DFT results

Within r²SCAN+rVV10 with HSE06 band edges, a H interstitial defect (H$_\text{i}$) in Cd$_{2}$Mg$_{2}$SeTe$_{3}$ [C2, no. 5] (under the most favorable growth conditions for the defect) is found to have a formation energy in the +1 charge state with the Fermi level at the valence band maximum of 0.68 eV and a formation energy in the -1 charge state with the Fermi level at the valence band maximum of 3.23 eV.
Within HSE06, AlGeO$_{3}$ [P$\bar{3}$1m, no. 162] is found to have a calculated minimum direct band gap of 5.060 eV.
Within MACE-MPA-0 (machine-learned potential), Al$_{2}$As$_{3}$In$_{3}$Sb$_{2}$ [R3m, no. 160] (biaxially strained by -1.5% in the (10$\bar{1}$0) plane) (remark: without LO-TO splitting) is found to have an ω$_{max}$(Γ) of 332 cm⁻¹.
BiInO$_{3}$ [Pnma, no. 62] was studied in r2SCAN, where its average Bader charge of Bi equals 1.91 e, its average Bader charge of In equals 1.96 e and its average Bader charge of O equals -1.29 e.
A (110)-oriented surface of FePtSb$_{2}$Ti$_{2}$ [I$\bar{4}$2d, no. 122] (d$_{slab}$ = 6.4 Å) was studied in HISS, where its calculated E$_{gap}$ equals 0.82 eV.
Within r²SCAN+rVV10, a neutral H vacancy in C12H8CdN8S2 [P-1] (site 2i at 0.43 0.51 0.23, H-rich) is found to have an E$_{f}$ (unrelaxed) of 2.80 eV and a change in total magnetization of 1 μ_B.
A neutral Ta-on-W antisite in TaWRu6 [P4/mmm] (32-atom cell) was studied in r²SCAN+SOC, where its density of states N(E) averaged over approximately E$_{F}$ ± 0.4 eV equals 1.000 states/eV per atom.
Within HSE06, Ni at the Co position (Ni$_\text{Co}$) in Co$_{2}$La$_{5}$Te [Fmmm, no. 69] (1/8 substitution) (remark: doubtful: the cells may differ in a second way, such as a distortion that only some of them made, so their differences needn't come from the stated change) is found to have a substitution energy E$_{sub}$ of -1.53 eV.
Within r2SCAN, TaCrGaC [P63mc] is found to have a Fermi-level density of states g(E$_{F}$) in the presence of SOC of 0.33 per eV per atom.
GaNbO$_{6}$Sr$_{2}$ [C2/m, no. 12] was studied in r2SCAN, where its per-atom electron population of the occupied Ga(4s) states equals 0.5, its occupied Ga 4s band centre relative to the VBM equals -6.09 eV, its per-atom electron population of the occupied Ga(4p) states equals 0.7, its occupied Ga 4p band centre relative to the VBM equals -3.87 eV, its per-atom electron population of the occupied Nb(4d) states equals 2.6 and its occupied Nb 4d band centre relative to the VBM equals -3.58 eV.
Within HSE06 + SOC, p-type conduction in PtS$_{8}$Ti$_{3}$ [R$\bar{3}$m, no. 166] is found to have a 900 K Seebeck coefficient when doped to 1e+18 carriers per cubic centimeter of 273 uV/K, a 900 K Seebeck coefficient when doped to 1e+19 carriers per cubic centimeter of 434 uV/K, a 900 K Seebeck coefficient when doped to 1e+20 carriers per cubic centimeter of 261 uV/K and a 900 K Seebeck coefficient when doped to 1e+21 carriers per cubic centimeter of 106 uV/K.
RhTi$_{2}$ [Cmcm, no. 63] was studied in r2SCAN, where its orbital-resolved DOS at E$_{F}$ for Ti 3d (eV⁻¹ per Ti atom) equals 0.81 and its orbital-resolved DOS at E$_{F}$ for Rh 4d (eV⁻¹ per Rh atom) equals 0.35.
Within r²SCAN+rVV10, Al$_{4}$As$_{2}$Se$_{3}$ [Cc, no. 9] is found to have a calculated direct gap E$_{g}$^dir of 2.05 eV.
Within r2SCAN, Zr4PtZn3 [Pmm2] is found to have an absorption cross section per unit volume of a small sphere in water from 400 to 700 nm of 18 μm²/μm³ and an absorption cross section per unit volume of a small sphere in water from 700 to 1350 nm of 6.1 μm²/μm³.
Mn$_{2}$O$_{8}$P$_{2}$Sr [P$\bar{1}$, no. 2] was studied in HSE06, where its largest sphere-integrated Mn moment magnitude equals 4.23 μ_B.
Within r2SCAN, SrCuGa2Al [I-4m2] is found to have an orbital-resolved DOS at E$_{F}$ for Sr 4d (eV⁻¹ per Sr atom) of 0.33, an orbital-resolved DOS at E$_{F}$ for Cu 3d (eV⁻¹ per Cu atom) of 0.11, an orbital-resolved DOS at E$_{F}$ for Ga 4s (eV⁻¹ per Ga atom) of 0.027, an orbital-resolved DOS at E$_{F}$ for Ga 4p (eV⁻¹ per Ga atom) of 0.40 and an orbital-resolved DOS at E$_{F}$ for Al 3p (eV⁻¹ per Al atom) of 0.19.
CuO$_{4}$S [P$\bar{1}$, no. 2] was studied in r2SCAN, where its m$_{h}$* at 11° from [101] equals 1.8 m0, its m$_{h}$* at 20° from [1$\bar{1}$0] equals 3.2 m0 and its m$_{h}$* at 13° from [11$\bar{1}$] equals 4.3 m0.
A (100)-oriented surface of Mo$_{3}$Rh [Pm$\bar{3}$n, no. 223] (alternate slab termination) was studied in r2SCAN, where its workfunction equals 4.44 eV.
amorphous 83.7TiO$_{2}$-16.3Ta$_{2}$O$_{5}$ (mol%) was studied in r²SCAN+rVV10 (remark: a learned potential made the glass; this method failed its lab check; its conductivities tend to be low), where its harmonic (Allen-Feldman) thermal conductivity at 100 K equals 0.429 W/mK, its harmonic (Allen-Feldman) thermal conductivity at 150 K equals 0.628 W/mK, its harmonic (Allen-Feldman) thermal conductivity at 200 K equals 0.776 W/mK, its harmonic (Allen-Feldman) thermal conductivity at 250 K equals 0.884 W/mK, its harmonic (Allen-Feldman) thermal conductivity at 400 K equals 1.06 W/mK and its harmonic (Allen-Feldman) thermal conductivity at 500 K equals 1.12 W/mK.
CIrPtY$_{2}$ [P4/mmm, no. 123] was studied in r2SCAN, where its Fermi-level density of states g(E$_{F}$) in the presence of SOC equals 0.38 per eV per atom and its atomization energy per atom with SOC equals 6.30 eV/atom.
CrGe$_{6}$V$_{2}$ [C222, no. 21] was studied in r2SCAN, where its net magnetic moment μ equals 0.22 Bohr magnetons per atom.
Cd$_{2}$O$_{4}$Rb$_{2}$Sr [C2/m, no. 12] was studied in r2SCAN, where its conduction-band effective mass equals 0.45 m0.
Within r²SCAN+U+rVV10, AgBiMnCl6 [P-31c] is found to have a m$_{h}$ (∥ ab) of 4.2 m0 and an effective hole mass along the crystallographic c axis of 2.0 m0.
Within PBEsol, coesite (O$_{2}$Si) is found to have a calculated density of 2.87 g/cm^3 and a decomposition energy (negative if stable) of 21 meV/atom. As measured, it has a density of 2270 kg/m³ (α tridymite).